Ca2 Na3 O6 Tc1 (space group No. 12)
functional: r2SCAN
formation energy: -2.26 eV/atom

Ag1 Ru5 W2 (space group No. 38)
functional: PBEsol
DOS within ~0.2 eV of E_F: 0.784 states/eV per atom
isotropic shear modulus μ (Hill approximation): 158.1 GPa
Hill Young's modulus E_H: 404.9 GPa
VRH Poisson's ratio: 0.281
longitudinal sound velocity v_l (polycrystalline): 6.004 km/s
transverse elastic wave velocity in the polycrystal: 3.314 km/s

AgCoRhF6 (space group P312)
functional: r2SCAN+U
remark: without LO-TO splitting
highest-frequency Γ mode without LO–TO splitting: 501 1/cm

TiCuZnSn (space group Pmmm)
functional: r2SCAN
ρλ figure of merit along the worst transport axis: 18.2 ×10⁻¹⁶ Ω m²

BaYbCdP2 (space group Cmc21)
functional: r2SCAN+rVV10
volume-normalized absorption cross section of a small nanosphere in water (400–700 nm): 6.7 μm²/μm³
volume-normalized absorption cross section of a small nanosphere in water (700–1350 nm): 3.2 μm²/μm³

a-Si24.2Ca18.2O39.8N17.9
functional: r2SCAN+rVV10
remark: a learned potential made the glass; this method failed its lab check; its conductivities tend to be low
Allen–Feldman thermal conductivity κ_AF at T = 100 K: 0.456 W m-1 K-1
Allen–Feldman thermal conductivity κ_AF at T = 150 K: 0.632 W m-1 K-1
Allen–Feldman thermal conductivity κ_AF at T = 200 K: 0.747 W m-1 K-1
Allen–Feldman thermal conductivity κ_AF at T = 250 K: 0.827 W m-1 K-1
Allen–Feldman thermal conductivity κ_AF at T = 400 K: 0.961 W m-1 K-1
Allen–Feldman thermal conductivity κ_AF at T = 500 K: 1.01 W m-1 K-1

MgRuZn6 (space group C2/m)
functional: r2SCAN
formation energy: -0.10 eV/atom

WNi9Sn2 (space group P4/mmm)
functional: r2SCAN
EFG V_zz (W): 7.24 ×10²¹ V/m²
W quadrupolar asymmetry parameter η_Q: 0.00
EFG V_zz (Sn): 1.56 ×10²¹ V/m²
Sn quadrupolar asymmetry parameter η_Q: 0.00

CaFeV(P2O7)2 (space group P1)
functional: r2SCAN+U
average net Bader charge per Ca atom: 1.68 e
average net Bader charge per Fe atom: 1.57 e
average net Bader charge per V atom: 2.34 e
average net Bader charge per P atom: 3.88 e
average net Bader charge per O atom: -1.51 e

Cs2MoBr6 (space group Fm-3m), neutral Br vacancy, 36-atom cell
functional: r2SCAN
DOS within ~0.4 eV of E_F: 0.343 states/eV per atom
near-E_F spin polarization: 99.98 %
net μ_spin per cell: 9 μB
highest spin magnetic moment among all atomic sites: 1.948 μB

As2 Ca1 Sr2 (space group No. 164)
functional: HSE06
calculated band gap E_g: 1.09 eV

Be2 Te3 Zn1 (space group No. 44)
functional: r2SCAN+rVV10
net spin moment: 0.00 μB per atom

Cu2 In1 Ni1 (space group No. 119), on the lattice of NiAgCu2
functional: PBEsol
minimum optical phonon frequency ω_min at the Γ point (imaginary modes negative): 138.9 1/cm

Li2AmSiO4 (space group I-42m)
functional: r2SCAN shifted to the HSE06 gap
long-wavelength refractive index: 1.92
ε_inf: 3.67
refractive index n (λ = 589 nm): 2.01
Δn (long-wavelength limit): 0.013
589 nm birefringence: 0.024
direct absorption onset at α = 1 μm⁻¹: 2.81 eV

F2 O7 Te2 V2 (space group No. 2)
functional: r2SCAN+U+rVV10
conduction-band effective mass: 2.40 m0

Ga2 Mn1 S2 Se2 (space group No. 1)
functional: r2SCAN
lattice vibrational free energy at 50 K: 35 meV/atom
lattice vibrational free energy at 100 K: 31 meV/atom
lattice vibrational free energy at 200 K: 12 meV/atom
lattice vibrational free energy at 298 K: -17 meV/atom
lattice vibrational free energy at 600 K: -147 meV/atom
lattice vibrational free energy at 1000 K: -378 meV/atom